Computed values

## CsCrTe2 [R3m]
HSE results
calculated smallest direct band-gap energy E<sub>g</sub>,dir: 1.69 eV
calculated fundamental gap including spin–orbit effects: 0.77 eV

## monoclinic indium tribromide [C2/m]
DFT-LDA results
ΔE<sub>f</sub>: -0.80 eV atom⁻¹
expt.: formation enthalpy = -411.1 kJ/mol (298 K)

## La2FeGaO6 [P21/c]
r²SCAN+U results
root mean square displacement (RMSD) of Ga along the crystallographic a axis at 298 K: 0.059 angstrom
rms displacement u<sub>rms</sub> of Ga along [010] at T = 298 K: 0.059 angstrom
u<sub>rms</sub>,∥c(Ga, 298 K): 0.058 angstrom
root mean square displacement (RMSD) of O along the crystallographic a axis at 298 K: 0.080 angstrom
rms displacement u<sub>rms</sub> of O along [010] at T = 298 K: 0.085 angstrom
u<sub>rms</sub>,∥c(O, 298 K): 0.081 angstrom

## hexagonal Na<sub>2</sub>O<sub>4</sub>Os [P-62m]
r²SCAN+SOC results
remark: The undoped crystal's own electrons and holes change the coefficient by 10 μV/K or more up to 10¹⁹ per cm³ at 600 K and up to 10²⁰ at 900 K, and the second set's often at heavier doping and lower temperature too. Those values hang on the gap, and on giving electrons and holes the same relaxation time. r2SCAN usually makes a gap too narrow. HSE06 gives these bands a gap of 1.79 eV
300 K thermoelectric power (TEP) without doping: 895 μV K⁻¹
600 K thermoelectric power (TEP) without doping: 518 μV K⁻¹
900 K thermoelectric power (TEP) without doping: 385 μV K⁻¹

## tetragonal CaHfRh<sub>4</sub>Si<sub>4</sub> [P4/mmm]
r²SCAN results
volume-specific absorption cross-section σ<sub>abs</sub>/V of a small sphere in H₂O (400–700 nm): 19 μm²/μm³
volume-specific absorption cross-section σ<sub>abs</sub>/V of a small sphere in H₂O (700–1350 nm): 5.2 μm²/μm³

## tetragonal Al<sub>3</sub>Ca<sub>2</sub>InPt<sub>4</sub> [P-4m2]
r²SCAN results
dip position in the reflection spectrum: 400 nm
reflectance R(λ<sub>dip</sub>): 38 %

## DyPSeS<sub>3</sub> [P-1, #2]
r²SCAN+rVV10 results
mean net atomic charge of Dy from Bader analysis: 1.95 e
mean net atomic charge of P from Bader analysis: 1.34 e
mean net atomic charge of Se from Bader analysis: -0.63 e
mean net atomic charge of S from Bader analysis: -0.89 e

## monoclinic LaS<sub>6</sub>Yb<sub>3</sub> [P2<sub>1</sub>/m]
r²SCAN+rVV10 results
closest Yb–S contact distance: 2.63 angstrom
closest La–S contact distance: 2.94 angstrom

## orthorhombic Au<sub>2</sub>LaSi<sub>4</sub>Y<sub>2</sub>Zn<sub>2</sub> [Immm]
r²SCAN results
worst-axis ρ<sub>0λ</sub>: 23.5 ×10⁻¹⁶ Ω m²

## rhombohedral NP<sub>3</sub>S<sub>3</sub>Sc<sub>8</sub> [R-3m]
r²SCAN results
principal component of the electric field gradient at the phosphorus site: 0.67 ×10²¹ V/m²
η of the EFG at P: 0.88
principal component of the electric field gradient at the nitrogen site: 0.27 ×10²¹ V/m²
η of the EFG at N: 0.00
magnitude of C<sub>Q</sub>(N): 0.136 MHz
maximum nitrogen nuclear quadrupole resonance (NQR) frequency: 0.102 MHz

## β-ZnP2 [P21/c], neutral P vacancy, site 4e at 0.08 0.74 0.89, P-rich
r²SCAN results
energy of formation with atoms fixed at their unrelaxed positions: 3.13 eV

## aluminum fluoride (01-12) with a Ti<sub>5</sub>Si<sub>4</sub>(101) overlayer
r²SCAN+rVV10 results
minimum interfacial distance: 2.01 angstrom
interface dipole (ID): -1.28 eV